When Li₂MoRuAl₄ (Cmmm, no. 65) is calculated with DFT (r2SCAN), the cell volume V (Z = 2) is 223.0 Å³ and the volume per atom is 13.94 Å³. We ran DFT (r2SCAN) on tetragonal tin monophosphide and found that its cell volume V is 89.60 Å³, its number of formula units Z is 2 and its volume per atom is 22.40 Å³. When GdScO3 (Pnma) is calculated with HSEsol, the cell volume V (20 atoms) is 243.8 Å³. We ran vdW-DF-cx on B2 lanthanum monoantimonide and found that its cell volume V (2 atoms) is 60.98 Å³. When TiVCl₄ (P2/m, no. 10) is calculated with r²SCAN+U+rVV10, the cell volume V (Z = 1) is 129.5 Å³ and the volume per atom is 21.59 Å³. When ZrPtZn₂ (F4̄3m, no. 216) is calculated with PET-OMAD-S (machine-learned potential), the cell volume V (Z = 4) is 253.7 Å³. When BiSiS₃ (R3̄, no. 148) is calculated with optB86b-vdW, the cell volume V (hexagonal axes) is 727.5 Å³ and the number of atoms in the cell is 30. When PtSnS₂ (Pc, no. 7) is calculated with r²SCAN+rVV10, the cell volume V is 1513 Å³ and the number of formula units Z is 18. When YAg₂Si₂ (I4/mmm, no. 139) is calculated with DFT (r2SCAN), the cell volume V (10 atoms) is 183.8 Å³. We ran PET-OMat-S (machine-learned potential) on MgLaNi2P2 (P-3m1) and found that its cell volume V (6 atoms) is 96.36 Å³. When IrCu₂Al₃ (Fmm2, no. 42) is calculated with DFT (PBEsol), the cell volume V is 331.7 Å³, the number of atoms in the cell is 24 and the volume per atom is 13.82 Å³. We ran DFT (r2SCAN) on MgHfPt2Sb2 (I-42d) and found that its cell volume V is 507.6 Å³ and its number of formula units Z is 4. We ran DFT (PBEsol) on HfV5C3N3 (P3m1) and found that its cell volume V (Z = 1) is 109.2 Å³. When elemental bismuth-IV is calculated with hybrid DFT (HSE06), the cell volume V is 505.1 Å³, the number of atoms in the cell is 16 and the volume per atom is 31.57 Å³. When Cs₃LaBr₆ (R3̄c, no. 167) is calculated with DFT (r2SCAN), the cell volume V (hexagonal axes) is 2851 Å³, the number of formula units Z is 6 and the volume per atom is 47.51 Å³. We ran PET-OMat-S (machine-learned potential) on ScCo₂NiC (P4/mmm, no. 123) and found that its cell volume V (Z = 1) is 56.05 Å³ and its volume per atom is 11.21 Å³.